| formula | symmetry | theory | result |
|---|---|---|---|
| Zn15PtHf16O48 | P1 | HSE06 | cell volume (Z = 1) 933.6 Å³ |
| orthorhombic Ru4GeSi5 | Pca21, No. 29 | HSE06 | cell volume 549.2 Å³; number of atoms in the cell 40; volume per atom 13.73 Å³ |
| rhombohedral Fe8Al | R-3, No. 148 | r2SCAN | cell volume (hexagonal axes, Z = 3) 319.1 Å³; volume per atom 11.82 Å³ |
| Mg3HgSe4 | P-43m | r2SCAN+rVV10 | cell volume (8 atoms) 213.8 Å³ |
| IrNiCuAl3 | P4mm | SevenNet-l3i5 (machine-learned potential) | cell volume (Z = 1) 79.02 Å³; volume per atom 13.17 Å³ |
| orthorhombic Nb3V5Ag | Imm2, No. 44 | PET-OMat-S (machine-learned potential) | cell volume 282.3 Å³; number of atoms in the cell 18 |
| rhombohedral LaSr4 | R-3m, No. 166 | LDA | cell volume (hexagonal axes) 656.8 Å³; number of atoms in the cell 15 |
| rock-salt ScSe | - | r2SCAN | cell volume (Z = 4) 162.8 Å³ |